Computed values

| compound | symmetry | case | theory | remark | result | experiment |
|---|---|---|---|---|---|---|
| chalcopyrite silver indium selenide | I-42d | - | DFT (r2SCAN) | - | r2SCAN gap without SOC 0.41 eV | band gap = 1.18 eV |
| Cs3PbCo2F9 | P-3m1 | - | r2SCAN+U | - | formation energy relative to the convex hull 10 meV per atom; mass density 5.77 g/cm³; energy of formation including the spin-orbit interaction -2.645 eV per atom | - |
| YFeO3 | P63cm | ion: O, by: vacancy, directions: 1 | a search for hops corrected in HSE06 (with a learned potential, which alone relaxed some or all structures) | here with no correction for the supercell's size | O vacancy migration barrier along the lowest-energy path (HSE06) 0.92 eV | - |
| YFe2Co2 | I4/mmm | - | DFT (r2SCAN) | - | spontaneous magnetization 1.19 T; spin polarization of the density of states at the Fermi level -30 % | - |
| LuSbO4 | P2/c | - | AM05 | - | CBM effective mass 0.35 m_e | - |
| Sr2CAs2ClBr | Cm | -1.5% uniaxial strain along [010], other dimensions held | hybrid DFT (HSE06) | - | theoretical Eg (direct) 1.945 eV; energy difference ΔE with respect to the unstrained lattice 0.694 meV per atom; uniaxial stress (tension positive) -0.508 GPa | - |
| Sr3LaBi4Cu2O12 | P1 | - | r2SCAN+rVV10 | - | spin polarization of the density of states at the Fermi level 1 % | - |
| Hf-Co-Ga compound Hf2Co2Ga | Immm | - | DFT (r2SCAN) | - | resistivity × MFP, worst axis 25.4 ×10⁻¹⁶ Ω m²; transport spin polarisation 42 % | - |
| nickel aluminum sulfide (NiAl2S4) | R-3m | - | hybrid DFT (HSE06) | - | theoretical smallest valence-to-conduction band separation at the same k-point 2.17 eV | - |
| BiAlBr6 | P-1 | - | r2SCAN+rVV10 | - | average Bader volume per Bi atom 23.1 Å³; average Bader volume per Al atom 5.3 Å³; average Bader volume per Br atom 38.1 Å³ | - |
| calcium platinum phosphide (CaPt5P) | P4/mmm | - | DFT (r2SCAN) | metallic, and in good metals electrons carry most of the heat | bulk modulus divided by modulus of rigidity 3.06; longitudinal speed of sound 4.19 km s⁻¹; transverse elastic wave velocity vt 2.00 km s⁻¹; Debye sound velocity vD 2.25 km s⁻¹; θ_Debye 265 K; κph,min 0.71 W/(m K) | - |
| Ta-Ni-Al compound TaNi4Al3 | Im-3m | - | DFT (r2SCAN) | - | K0 191 GPa | - |
| yttrium arsenide (Y2As) | Pnma | - | r2SCAN+rVV10 | - | reflectance dip wavelength 530 nm; reflectance at the dip minimum 33 % | - |
| Zr-Co-Al compound Zr2Co2Al | P4/mbm | (100) surface plane, 6.9 Å film | DFT (r2SCAN) | - | WF 3.50 eV | - |
| SrMnSi4O10 | P4/ncc | - | r2SCAN+U | - | heat of formation -3.04 eV per atom | - |
| Hf-Ta-Mo compound HfTa6Mo2 | C2/m | (100) surface plane, 9.8 Å film | PET-OMAD-S (machine-learned potential) | - | E_surf 3.14 J m-2 | - |
| GeNF | Cmc2_1 | - | DFT (r2SCAN) | - | powder d_eff 3.57 pm/V; d_max for E(2ω) ∥ E(ω) 6.10 pm/V; Miller's delta 0.267 pm/V | - |
| sodium copper fluoride (Na2CuF4) | P2_1/c | - | DFT (r2SCAN) | - | hole effective mass at 3 degrees from the crystallographic a direction 4.5 m_e; b-axis hole effective mass 32 m_e | - |
| barium ruthenium oxide (Ba3Ru2O7) | I4/mmm | - | r2SCAN+U | the magnetic order is undecided | net magnetization 0.33 Bohr magnetons per atom | - |
| barium zinc fluoride (Ba2Zn7F18) | P-1 | electrons in the conduction band | r2SCAN + spin-orbit coupling | - | highest power factor normalised by the relaxation time at 300 K 2.9 ×10¹⁰ W/(m K² s); highest power factor normalised by the relaxation time at 600 K 8.1 ×10¹⁰ W/(m K² s); highest power factor normalised by the relaxation time at 900 K 15 ×10¹⁰ W/(m K² s) | - |
| Sr-Ac compound Sr4Ac | R-3m | - | DFT (r2SCAN) | - | V/N 54.5 A^3/atom | - |
| Mg-Hf-Pt compound Mg5HfPt6 | Cmmm | - | DFT (r2SCAN) | - | ratio of absorption cross-section to particle volume for a small sphere suspended in water at wavelengths of 400 to 700 nm 19 μm²/μm³; ratio of absorption cross-section to particle volume for a small sphere suspended in water at wavelengths of 700 to 1350 nm 3.6 μm²/μm³ | - |
| tin(IV) pyrophosphate | P-1 | - | DFT (r2SCAN) | - | n-type DOS effective mass 0.67 m_e; Nc at 300 K 1.4e+19 cm^-3; splitting between the lowest and second-lowest conduction bands 0.75 eV; hole eff. mass 8.3 m_e; m*_DOS,h 8.0 m_e; effective density of states in the valence band at 300 K 5.7e+20 cm^-3 | - |
| potassium thallium cadmium bromide (KTlCdBr6) | P312 | - | hybrid DFT (HSE06) | - | theoretical bandgap 2.61 eV | - |
| La-Pd-Zn compound La2PdZn3 | Fmmm | - | DFT (r2SCAN) | - | V/N 22.6 A^3/atom | - |
| hexagonal barium titanium selenide | - | electrons in the conduction band | HSE06 + spin-orbit coupling | - | thermopower at 900 K for a doping level of 1e+18 cm⁻³ -11 μV/K; thermopower at 900 K for a doping level of 1e+19 cm⁻³ -15 μV/K; thermopower at 900 K for a doping level of 1e+20 cm⁻³ -47 μV/K; thermopower at 900 K for a doping level of 1e+21 cm⁻³ -64 μV/K | - |
| antimony sulfate | R-3c | - | DFT (r2SCAN) | - | S quadrupolar coupling constant CQ (absolute value) 6.58 MHz; highest-frequency S NQR line 3.50 MHz | - |
| rock-salt magnesium telluride | - | - | r2SCAN+rVV10 | - | average Bader volume per Mg atom 6.8 Å³; average Bader volume per Te atom 45.2 Å³ | - |
| potassium terbium sulfide (KTbS2) | R-3m | chlorine-on-sulfur substitution | hybrid DFT (HSE06) | 4f levels left out | ε(+/0) − Ev 3.13 eV; Ec − ε(+/0) 0.06 eV | - |
| orthorhombic Sb2Se3 | Pnma | Sn on Sb's site, site 4c at 0.36 0.25 0.96 | r2SCAN+rVV10 with HSE06 band edges | further charges may be stable | zero-phonon line for electron capture in charge state 0 1.02 eV; relaxation energy for electron capture in charge state 0 0.34 eV; avg. phonon energy (e⁻ capture at q = 0) 15 meV; lower bound on the HR factor for electron capture at charge 0 22.2; classical energy barrier to non-radiative electron capture by the defect in charge state 0 0.34 eV; emission peak energy for radiative electron capture in charge state 0 0.68 eV | - |
| palladium copper antimonide (Pd5Cu2Sb) | I4/mmm | - | vdW-DF-cx | - | average DOS within approximately ±0.2 eV of the Fermi level 0.448 states/eV per atom | - |
| zirconium manganese germanide (ZrMnGe2) | P4/nmm | (100) surface plane, 11.2 Å film | DFT (LDA) | doubtful: it includes the strain energy of another functional's geometry | E_surf 2.34 J m-2 | - |